Calculated properties

ZnAl₂P₂I₂ (P1) by GGA-PBE → unit-cell volume (Z = 2) 402.4 Å³
KAuF₄ (I4/mcm) by r²SCAN → unit-cell volume (24 atoms) 408.8 Å³
GdIr (P6₃/mmc) by r²SCAN → unit-cell volume 92.81 Å³, number of formula units Z 2
Rh2CuGe (Fm-3m) by PBEsol+SOC → unit-cell volume 206.5 Å³, number of atoms in the cell 16